First-principles data

r²SCAN gives Y10Ge3As3 (space group P-62m) an interband contribution to ε2 at 0.5 eV of 39, an interband contribution to ε2 at 0.75 eV of 24, an interband contribution to ε2 at 1 eV of 16, an interband contribution to ε2 at 1.25 eV of 11, an interband contribution to ε2 at 1.5 eV of 12 and an interband contribution to ε2 at 2 eV of 15.